Simulation summary

Formula	Symmetry	Theory	Result
Ag2GaBO4	I-4	r2SCAN meta-GGA	average Bader charge of Ag 0.62 e; average Bader charge of Ga 1.94 e; average Bader charge of B 2.43 e; average Bader charge of O -1.40 e
BaNi6Ga12	R-3m, No. 166	r2SCAN meta-GGA	average Bader charge of Ba 1.23 e; average Bader charge of Ni -0.53 e; average Bader charge of Ga 0.16 e
ScNi3Al9	R32, No. 155	r2SCAN meta-GGA	average Bader charge of Sc 1.45 e
RaCrS2	P4/nmm	r2SCAN+rVV10	average Bader charge of Ra 1.51 e; average Bader charge of Cr 1.13 e; average Bader charge of S -1.32 e